Crystal, Case, Theory, "zT_max (n-type, 300 K, calculated κ_lat)"
chalcopyrite zinc tin arsenide, temperature: 300, "derived from AMSET without the carriers' screening of phonons (r2SCAN's bands fitted to HSE06's, with spin-orbit coupling), and from the phonons' Boltzmann equation (r2SCAN)", 0.0189